Calculated properties

Crystal  Method  Remark  Result
a-HfO2-La2O3-TiO2 (17.7 mol% TiO2 and 10.5 mol% La2O3, balance HfO2)  r²SCAN+rVV10  a learned potential made the glass  mean Born charge (Hf) 4.98 e; mean Born charge (La) 4.34 e; mean Born charge (O) -2.50 e; mean Born charge (Ti) 4.46 e
a-Hf0.46Zr0.36Al0.18OxNy (N/(N+O) = 0.13)  r²SCAN+rVV10  a learned potential made the glass  mean Born charge (Al) 3.07 e; mean Born charge (Hf) 4.86 e; mean Born charge (N) -3.06 e; mean Born charge (O) -2.50 e; mean Born charge (Zr) 5.02 e
amorphous Nb51W22Ti20Si7 oxide  r²SCAN+rVV10  a learned potential made the glass  mean Born charge (Nb) 6.29 e; mean Born charge (O) -2.36 e; mean Born charge (Si) 4.33 e; mean Born charge (Ti) 5.20 e; mean Born charge (W) 5.83 e
a-Hf0.8Zr0.11Mg0.09OxNy (N/(N+O) = 0.35)  r²SCAN+rVV10  a learned potential made the glass  mean Born charge (Hf) 4.87 e; mean Born charge (Mg) 2.25 e; mean Born charge (N) -3.25 e; mean Born charge (O) -2.64 e; mean Born charge (Zr) 4.96 e
a-ZnO-SiO2-SnO2 (30 mol% SiO2 and 14 mol% SnO2, balance ZnO)  r²SCAN+rVV10  a learned potential made the glass  mean Born charge (O) -1.86 e; mean Born charge (Si) 3.21 e; mean Born charge (Sn) 3.79 e; mean Born charge (Zn) 2.12 e
amorphous Nb58La42 oxide  r²SCAN+rVV10  a learned potential made the glass  mean Born charge (La) 4.41 e; mean Born charge (Nb) 5.44 e; mean Born charge (O) -2.42 e
a-HfO2-Al2O3-Ta2O5 (24.7 mol% Al2O3 and 8.7 mol% Ta2O5, balance HfO2)  r²SCAN+rVV10  a learned potential made the glass  mean Born charge (Al) 3.07 e; mean Born charge (Hf) 4.90 e; mean Born charge (O) -2.29 e; mean Born charge (Ta) 5.62 e
a-Al0.83Hf0.17OxNy (N/(N+O) = 0.43)  r²SCAN+rVV10  a learned potential made the glass  mean Born charge (Al) 2.71 e; mean Born charge (Hf) 4.38 e; mean Born charge (N) -2.48 e; mean Born charge (O) -2.15 e
a-Zn0.54In0.46O1.23  r²SCAN+rVV10  a learned potential made the glass  mean Born charge (In) 3.20 e; mean Born charge (O) -2.12 e; mean Born charge (Zn) 2.11 e
a-HfO2-Al2O3-SiO2-Y2O3 (27.6 mol% SiO2, 19.7 mol% Al2O3 and 11.8 mol% Y2O3, balance HfO2)  r²SCAN+rVV10  a learned potential made the glass  mean Born charge (Al) 2.86 e; mean Born charge (Hf) 4.66 e; mean Born charge (O) -2.08 e; mean Born charge (Si) 3.33 e; mean Born charge (Y) 3.75 e
amorphous Zr90Ba10 oxynitride with 40% N  r²SCAN+rVV10  a learned potential made the glass  mean Born charge (Ba) 2.90 e; mean Born charge (N) -3.40 e; mean Born charge (O) -2.74 e; mean Born charge (Zr) 4.96 e
a-Ta2O5-GeO2-SiO2-Nb2O5 (31.2 mol% SiO2, 20.1 mol% Ta2O5 and 9.7 mol% Nb2O5, balance GeO2)  r²SCAN+rVV10  a learned potential made the glass; the cells have voids  mean Born charge (Ge) 3.63 e; mean Born charge (Nb) 5.45 e; mean Born charge (O) -2.05 e; mean Born charge (Si) 3.76 e; mean Born charge (Ta) 5.67 e
amorphous WO3/In2O3-doped ZnO (20.6 mol% WO3 and 3.1 mol% In2O3)  r²SCAN+rVV10  a learned potential made the glass  mean Born charge (In) 3.31 e; mean Born charge (O) -1.96 e; mean Born charge (W) 5.02 e; mean Born charge (Zn) 2.18 e
an amorphous solid of 20.0% Ge, 8.0% Se, 72.0% Te by atoms  r²SCAN+rVV10  a learned potential made the glass  mean Born charge (Ge) 2.23 e; mean Born charge (Se) -1.81 e; mean Born charge (Te) -0.41 e
a-Hf0.93Al0.07O1.965  r²SCAN+rVV10  a learned potential made the glass  mean Born charge (Al) 3.22 e; mean Born charge (Hf) 4.98 e; mean Born charge (O) -2.47 e
amorphous Si89Ca11 oxide  r²SCAN+rVV10  a learned potential made the glass  mean Born charge (Ca) 2.31 e; mean Born charge (O) -1.65 e; mean Born charge (Si) 3.22 e
a-Ga2O3-ZnO-WO3 (29.9 mol% Ga2O3 and 22.1 mol% WO3, balance ZnO)  r²SCAN+rVV10  a learned potential made the glass  mean Born charge (Ga) 3.00 e; mean Born charge (O) -1.95 e; mean Born charge (W) 5.26 e; mean Born charge (Zn) 2.22 e